Calculated properties

tetragonal CaY5Ru4 (P4/mmm) was studied in GGA-PBEsol, where its unit cell volume (10 atoms) equals 221.0 Å³.
Within r2SCAN meta-GGA, PtCu5 (C2/m) is found to have a unit-cell volume (Z = 2) of 146.6 Å³.
Within r2SCAN meta-GGA, tetragonal thorium molybdate (ThMo2O8) (I4/m) is found to have a unit cell volume of 420.6 Å³ and a number of formula units Z of 2.
Within r2SCAN meta-GGA, Li5InO4 (P2/m) is found to have a unit cell volume of 91.09 Å³ and a number of atoms in the cell of 10.
monoclinic Mn6Fe4Ge5Si (Cm) was studied in r2SCAN meta-GGA, where its unit-cell volume equals 442.6 Å³ and its number of formula units Z equals 2.
tetragonal LaMg4Ag2 (P42/mnm) was studied in r2SCAN meta-GGA, where its cell volume (14 atoms) equals 322.0 Å³.
rhombohedral CaLaBiTe (R3m) was studied in PET-OMAD-S (machine-learned potential), where its conventional cell volume (hexagonal axes, Z = 3) equals 404.9 Å³.
Within r2SCAN meta-GGA, tetragonal Ac2AgO4 (I4/mmm) is found to have a cell volume V (Z = 2) of 226.9 Å³.